First-principles data

Q: What does r2SCAN give for Sn2CSi5 [No. 35]?
A: The volume of the conventional unit cell (16 atoms) is 326.4 Å³.

Q: What does PBE give for ZnAl2P2I2 [C2]?
A: The volume of the conventional unit cell (14 atoms) is 398.9 Å³ and the volume per atom is 28.49 Å³.

Task: estimate the r2SCAN result for Ti3Mn3GeAs2 [No. 189].
Answer: volume of the conventional unit cell 135.6 Å³, number of formula units Z 1 and volume per atom 15.07 Å³

Q: What does r2SCAN give for In3GaN4 [No. 121]?
A: The volume of the conventional unit cell (16 atoms) is 230.9 Å³.

Task: estimate the PBEsol result for InAg3Ga4S8 [No. 83].
Answer: volume of the conventional unit cell (Z = 1) 322.8 Å³

Q: What does r2SCAN+rVV10 give for Gd3SiSe2 [No. 71]?
A: The volume of the conventional unit cell is 299.0 Å³ and the number of atoms in the cell is 12.

Q: What does LAK give for Lu2Pt3Pd3 [No. 47]?
A: The volume of the conventional unit cell is 141.1 Å³, the number of formula units Z is 1 and the volume per atom is 17.64 Å³.

Task: estimate the PBEsol result for V8Al3Ga [No. 71].
Answer: volume of the conventional unit cell (24 atoms) 329.6 Å³

Q: What does PBEsol give for Mg4SnGeSi2O12 [No. 1]?
A: The volume of the conventional unit cell (20 atoms) is 238.2 Å³.

Q: What does PBEsol give for Cd2PbSiPAs3 [No. 1]?
A: The volume of the conventional unit cell (8 atoms) is 205.7 Å³.

Q: What does HSE06 give for TiSi2C3 [No. 44]?
A: The volume of the conventional unit cell is 134.2 Å³ and the number of formula units Z is 2.

Task: estimate the r2SCAN result for hcp Au (remark: doubtful).
Answer: volume of the conventional unit cell (2 atoms) 35.24 Å³

Task: estimate the HISS result for Mg4Pt2PdAu [No. 166].
Answer: volume of the conventional unit cell (hexagonal axes, 24 atoms) 385.9 Å³

Task: estimate the LDA result for Cu3P [No. 221].
Answer: volume of the conventional unit cell (Z = 1) 78.86 Å³

Task: estimate the r2SCAN+rVV10 result for RbReN3Cl5 [No. 2].
Answer: volume of the conventional unit cell 461.4 Å³, number of atoms in the cell 20 and volume per atom 23.07 Å³

Task: estimate the PET-MAD-S 1.6 (machine-learned potential) result for thortveitite-type Cd2As2O7 [C2/m].
Answer: volume of the conventional unit cell (22 atoms) 302.0 Å³

Q: What does r2SCAN+U give for AuTaV2O8 [No. 12]?
A: The volume of the conventional unit cell is 439.7 Å³, the number of atoms in the cell is 24 and the volume per atom is 18.32 Å³.

Task: estimate the HSEsol+SOC result for SbGaO3 [Pcca].
Answer: volume of the conventional unit cell (Z = 4) 260.1 Å³

Q: What does r2SCAN give for Ca3PtAl3Sn2 [No. 189]?
A: The volume of the conventional unit cell (9 atoms) is 202.7 Å³ and the volume per atom is 22.52 Å³.

Q: What does r2SCAN+rVV10 give for Ba2CdCl2F4 [I4/mmm]?
A: The volume of the conventional unit cell (Z = 2) is 347.6 Å³.

Q: What does r2SCAN give for La3Y [No. 166]?
A: The volume of the conventional unit cell (hexagonal axes, 12 atoms) is 447.6 Å³ and the volume per atom is 37.30 Å³.

Task: estimate the MACE-MPA-0 (machine-learned potential) result for TaAsO5 [No. 15] (remark: doubtful: it relaxed to a cell whose proportions differ from the given one's by over 8%).
Answer: volume of the conventional unit cell 413.9 Å³, number of formula units Z 4 and volume per atom 14.78 Å³

Q: What does HSE06 give for BaBi2S3O3 [No. 8]?
A: The volume of the conventional unit cell (18 atoms) is 393.9 Å³.

Q: What does r2SCAN+rVV10 give for MgSiI4 [P2/c]?
A: The volume of the conventional unit cell (Z = 2) is 411.4 Å³.